Computed values

Q: What does r2SCAN meta-GGA give for CoAu2Sn4 (space group C2/m)?
A: The electric field gradient (EFG) V$_{zz}$ at cobalt nuclei is -2.10 ×10²¹ V/m², the size of the Co NMR quadrupolar coupling C$_Q$ is 21.4 MHz and the highest nuclear quadrupole resonance frequency of cobalt is 4.54 MHz.

Q: What does r2SCAN meta-GGA give for Cu$_4$AuGa$_2$ (space group Immm)?
A: The optical absorption per unit volume of a small spherical particle in water between 400 and 700 nm is 19 μm²/μm³ and the optical absorption per unit volume of a small spherical particle in water between 700 and 1350 nm is 2.7 μm²/μm³.

Q: What does r²SCAN shifted to the HSE06 gap give for Ba2YPaO6 (space group C2/m)?
A: The long-wavelength limit of the optical refractive index n$_∞$ is 1.93, the high-frequency dielectric constant is 3.72, the refractive index at 589 nm is 1.96, the optical anisotropy Δn in the long-wavelength limit is 0.020, the birefringence at 589 nm is 0.022 and the Abbe value is 46.

Task: estimate the HSE06 hybrid DFT result for SrCaCu$_2$P$_2$ (space group P$\bar{3}$m1).
Answer: calculated band gap 0.39 eV

Q: What does r²SCAN+SOC give for MgCd$_5$Hg$_2$Te$_8$ (space group Pm)?
A: The density of states within about 0.4 eV of the Fermi energy is 0.326 states/eV per atom.

Q: What does r²SCAN+rVV10 and r²SCAN give for BaCu$_2$SnSe$_4$ (space group Ama2) (remark: signs depend on the cell's orientation)?
A: The piezo coefficient d15 is -2.3 pC/N, the piezo coefficient d24 is -2.3 pC/N, the piezo coefficient d31 is 3.0 pC/N, the piezo coefficient d32 is -6.8 pC/N and the piezo coefficient d33 is 0.2 pC/N.

Task: estimate the r²SCAN+U+rVV10 result for K$_2$CoBr$_6$ (space group R$\bar{3}$m).
Answer: optical absorption per unit volume of a small spherical particle in water between 400 and 700 nm 9.4 μm²/μm³ and optical absorption per unit volume of a small spherical particle in water between 700 and 1350 nm 23 μm²/μm³

Q: What does HSE06 hybrid DFT give for TaRuAl (space group I4mm) (lattice fixed to that of MoRuAl)?
A: The density of states within about 0.2 eV of the Fermi energy is 0.464 states/eV per atom and the mean Fermi speed is 3.752 10⁵ m/s.

Task: estimate the r²SCAN+rVV10 result for the hexagonal CdSe(11$\bar{2}$0)/tetragonal ZrO$_2$(001) interface.
Answer: work of separation 0.484 J/m^2, minimum distance across the interface d$_{min}$ 2.31 angstrom and interface dipole potential -0.392 eV

Task: estimate the r²SCAN+rVV10 result for NaP$_{15}$ (space group P$\bar{1}$).
Answer: distance to the convex hull 0.0 meV atom⁻¹, E$_{coh}$ per atom 3.50 eV atom⁻¹ and volumetric mass density 2.36 g/cc

Q: What does DFT-LDA give for WSSe (space group P-6m2)?
A: The hole effective mass m$_h$* harmonically averaged over directions is 0.749 m₀.

Q: What does r²SCAN+rVV10 give for Rb$_6$NbI$_{12}$ (space group R$\bar{3}$)?
A: The average Bader charge of Rb is 0.83 e, the average Bader charge of Nb is 1.81 e and the average Bader charge of I is -0.57 e.